When hexagonal Hf3C2S (P63/mmc) is calculated with r2SCAN, the bulk modulus B_0 is 199 GPa. We ran r2SCAN+rVV10 on orthorhombic TaRu2 (Pnma) and found that its volumetric mass density is 14.23 g cm⁻³, its E_hull (compound itself excluded from the hull) is 41 meV atom⁻¹, its E_coh is 7.55 eV/atom and its density of states at the Fermi level is 0.61 per eV per atom. We ran r2SCAN+SOC on hexagonal ScAl3C3 (P63/mmc) (remark: The undoped crystal's own electrons and holes change the coefficient by 10 μV/K or more up to 10¹⁹ per cm³ at 600 K and up to 10²⁰ at 900 K, and the second set's often at heavier doping and lower temperature too. Those values, of which some even have their sign reversed, hang on the gap, and on giving electrons and holes the same relaxation time. r2SCAN usually makes a gap too narrow. HSE06 gives these bands a gap of 0.74 eV) and found that its intrinsic electron or hole concentration at room temperature is 6.4e+16 cm^-3, its intrinsic electron or hole concentration at 600 K is 3.1e+18 cm^-3 and its intrinsic electron or hole concentration at 900 K is 1.5e+19 cm^-3. When Cu3AgBr4 (P-43m) is calculated with PBEsol, the formation enthalpy is -0.3 eV/atom. When HP-CsB5O8 is calculated with r2SCAN, the bandgap pressure coefficient α_P is 210 meV/GPa, the calculated change in band gap per unit volumetric strain is -7.14 eV, the calculated change in the smallest direct energy gap per unit volumetric strain is -7.20 eV and the bulk modulus B is 34.0 GPa. We ran r2SCAN+rVV10 on BaSrPt (C2/m) (remark: metallic, and in good metals electrons carry most of the heat) and found that its K/G is 2.46, its speed of sound (longitudinal) is 2.24 km/s, its shear wave velocity is 1.15 km/s, its mean sound velocity v_m is 1.29 km/s, its Debye temperature θ_D is 111 K and its amorphous limit of the lattice thermal conductivity is 0.21 W/(m·K). When tetragonal TmTiGe (P4/nmm) is calculated with r2SCAN, the interband ε_2 averaged over 800–2500 nm is 19. When IrP3O9 (P-1) is calculated with r2SCAN, the formation enthalpy is -1.9 eV/atom. We ran r2SCAN on monoclinic Li3US4 (P2/c) and found that its hull distance is 0.0 meV atom⁻¹, its E_coh is 4.35 eV/atom, its volumetric mass density is 4.20 g cm⁻³ and its formation energy E_f calculated with spin–orbit coupling (SOC) is -1.609 eV/atom. When tetragonal CsAuBr2I (I4/mmm) is calculated with r2SCAN, the formation enthalpy is -1.1 eV/atom. When MgY2Rh (P4/mmm) is calculated with PBEsol, the frequency of the lowest Γ-point optical mode (negative values denote imaginary frequencies) is 82.29 cm-1, the phonon-induced electrical resistivity parallel to the basal plane at room temperature is 26.21 uOhm cm, the phonon-induced electrical resistivity in the c direction at room temperature is 46.13 uOhm cm, the λ_e-ph is 0.507 and the electron mean free path at room temperature is 4.688 nm. When a substitutional carbon impurity at the hafnium site (C_Hf) in polar orthorhombic HfO2 (Pca21) is calculated with DD-RSH-CAM, the charge-state transition level (+/0) referenced to the VBM is 1.73 eV, the charge-state transition level (+/0) under the CBM is 5.46 eV, the charge-state transition level (0/2−) referenced to the VBM is 5.02 eV, the charge-state transition level (0/2−) under the CBM is 2.16 eV, the charge-state transition level (2−/3−) referenced to the VBM is 5.70 eV and the charge-state transition level (2−/3−) under the CBM is 1.49 eV.